compound; symmetry; method; result
LaBiSe3; Pnma; r2SCAN+rVV10; "unit-cell volume (Z = 4) 560.2 Å³; volume per atom 28.01 Å³"
hexagonal trisodium antimonide; -; GGA-PBEsol; unit cell volume (8 atoms) 229.8 Å³
VNb2C2; Immm; r2SCAN+SOC; "conventional cell volume 121.3 Å³; number of atoms in the cell 10; volume per atom 12.13 Å³"
tetragonal MoTa7; P4/mmm, no. 123; GGA-PBEsol; "cell volume 138.6 Å³; number of formula units Z 1; volume per atom 17.33 Å³"